[r2SCAN with HSE06 band edges] beta-Ga2O3 [C2/m], Er on Ga's site, site 4i at 0.34 0 0.19, in the growth that favours it most: formation energy for E_F in the middle of the band gap = 1.25 eV
[r2SCAN+rVV10] LiCSO₃F₃ [#14]: valence-band density-of-states effective mass = 19 m_0, valence band effective density of states N_v at 300 K = 2e+21 cm^-3, ΔE(VB1–VB2) = 0.00 eV